Task: estimate the r2SCAN result for Y2Ni3GaSi4 (P-4m2).
Answer: elastic constant (C11) 232 GPa, elastic constant (C12) 64.3 GPa, elastic constant (C13) 112 GPa, elastic constant (C33) 202 GPa, elastic constant (C44) 81.3 GPa and elastic constant (C66) 64.0 GPa

Q: What does r2SCAN give for B5 H2 In1 O10 (C2)?
A: The elastic constant (C44) is 98.2 GPa, the elastic constant (C55) is 108 GPa, the elastic constant (C66) is 105 GPa, the elastic constant (C15) is -7.6 GPa, the elastic constant (C25) is -19.0 GPa and the elastic constant (C35) is -8.3 GPa.

Task: estimate the r2SCAN result for WO3 (P21/c).
Answer: elastic constant (C46) 2.7 GPa

Task: estimate the r2SCAN+rVV10 result for C6H8CuIN2 (P2_1/c).
Answer: elastic constant (C11) 95.0 GPa, elastic constant (C12) 13.3 GPa, elastic constant (C13) 8.3 GPa, elastic constant (C22) 21.6 GPa, elastic constant (C23) 10.4 GPa and elastic constant (C33) 26.3 GPa